Crystal	Space group	Theory	Remark	Result
Pd4Mo4V3Ti	I4mm	r2SCAN-L	-	cell volume 360.7 Å³; number of atoms in the cell 24
double perovskite MgBa2TeO6	-	DFT-PBE	-	unit cell volume 554.8 Å³; number of atoms in the cell 40
Ru2AlB2	P4/mbm	DFT-HSE06	-	unit-cell volume (10 atoms) 101.0 Å³; volume per atom 10.10 Å³
SiGe	P6_3/mmc	PET-OMat-S (machine-learned potential)	-	unit-cell volume (4 atoms) 73.69 Å³
C4H12Br6O4Ta2	P-1	MACE-MPA-0+D3(BJ) (machine-learned potential)	doubtful: it relaxed to a cell whose proportions differ from the given one's by over 8%	volume of the unit cell (Z = 1) 424.8 Å³; volume per atom 15.17 Å³
Cu2C	Fm-3m	MS2	-	conventional cell volume (12 atoms) 119.9 Å³; volume per atom 9.989 Å³
AlNiZr2	Pmm2	DFT-r2SCAN	-	unit cell volume (4 atoms) 72.16 Å³
GeSi3O8	Cmmm	PET-OMAD-S (machine-learned potential)	-	unit cell volume 197.7 Å³; number of formula units Z 2
Zn3CdS3Se	Amm2	DFT-r2SCAN	-	volume of the unit cell (16 atoms) 347.9 Å³
InTeS	P2_1/c	DFT-PBEsol	-	unit cell volume 325.3 Å³; number of atoms in the cell 12; volume per atom 27.11 Å³
Ga6AgPt	P-6m2	PET-OMAD-S (machine-learned potential)	doubtful: it relaxed to a cell whose proportions differ from the given one's by over 8%	volume of the conventional unit cell (Z = 1) 132.5 Å³; volume per atom 16.56 Å³
CuCo2GaTe4	I-42m	DFT-PBEsol	not the ground state; doubtful	volume of the conventional unit cell (16 atoms) 385.6 Å³; volume per atom 24.10 Å³
PtAg2	P-3m1	DFT-r2SCAN	-	cell volume (Z = 1) 48.96 Å³
Al5CuNd3	P-62m	DFT-r2SCAN	-	unit cell volume (Z = 1) 203.2 Å³; volume per atom 22.58 Å³
Ba3SrZr2Pb2O12	I4mm	DFT-PBEsol	-	unit-cell volume 598.7 Å³; number of formula units Z 2
Y4SrBa2O9	R32	DFT-r2SCAN	-	volume of the conventional unit cell (hexagonal axes) 1600 Å³; number of atoms in the cell 96
Al4NiCo5Ti2	I4/mmm	OFR2	-	cell volume V (Z = 2) 283.3 Å³
TiHf3C2S2	P-6m2	PET-MAD-S 1.6 (machine-learned potential)	-	cell volume 229.1 Å³; number of formula units Z 2; volume per atom 14.32 Å³
zinc-blende aluminum arsenide	F-43m	r2SCAN+D3(BJ)	-	unit cell volume 180.5 Å³; number of formula units Z 4
Sc2PdO4	Immm	DFT-r2SCAN	-	unit-cell volume (Z = 2) 175.6 Å³; volume per atom 12.54 Å³
yttrium oxybromide	R-3m	HSE06+D3(BJ)	-	volume of the conventional unit cell (hexagonal axes) 361.9 Å³; number of atoms in the cell 18
YCr6P4	P-6m2	DFT-r2SCAN	-	volume of the unit cell 158.2 Å³; number of formula units Z 1
Hg5Se3Te2	Imm2	SevenNet-0+D3(BJ) (machine-learned potential)	-	volume of the conventional unit cell (20 atoms) 635.8 Å³
Ag5Ca4Sr	P4/mmm	DFT-r2SCAN	-	cell volume 259.6 Å³; number of formula units Z 1; volume per atom 25.96 Å³